Simulation summary

We ran PBE on B2 Nb3 [P4/mbm, no. 127] and found that its volume of the unit cell is 127.5 Å³, its number of formula units Z is 2 and its volume per atom is 12.75 Å³.
We ran r²SCAN+rVV10 on Sr2InNbO6 [P21/c] and found that its unit-cell volume (20 atoms) is 266.2 Å³.